formula  symmetry  case  functional  onset energy of strong light absorption (abs. coeff. 10/μm) [eV]  reflectance at 589 nm [%]  real refractive index (589 nm)  Im(ñ) at 589 nm  real refractive index (193 nm)  Im(ñ) at 193 nm  observed
tetragonal Sr<sub>2</sub>OTe  P4/nmm  P = 8 GPa  GGA-PBEsol  2.885  22.20  2.776  0.119  2.000  1.915  -
tetragonal CdAs<sub>2</sub>  I4<sub>1</sub>22  -1% isotropic strain within the (110) plane  mBEEF  1.835  42.29  4.556  0.843  1.326  2.248  -
orthorhombic GaInSrS<sub>4</sub>  I222  -  HSE06  4.348  15.30  2.285  0.000  2.716  1.286  -
perovskite ScYO<sub>3</sub>  -  +0.5% uniaxial deformation along [100]  DD-PBE0  6.942  10.87  1.984  0.000  2.497  0.000  -
ScN  P42/mnm  -  evGW@r2SCAN  4.644  16.40  2.361  0.000  2.968  1.494  ScN (Fm-3m): refractive index 2.46
monoclinic HfCu<sub>2</sub>S<sub>3</sub>  P2<sub>1</sub>/m  -  B1WC  2.684  27.64  3.205  0.190  2.040  1.321  -
K2MgCl2I2  I4/mmm  at 1.5 GPa  MN12-SX  6.286  8.360  1.813  0.000  2.426  0.181  -
cubic Li<sub>3</sub>AsO<sub>4</sub>  P-43n  +3% (001) biaxial strain, out-of-plane dimension fixed  LAK  5.786  6.581  1.690  0.000  2.031  0.272  -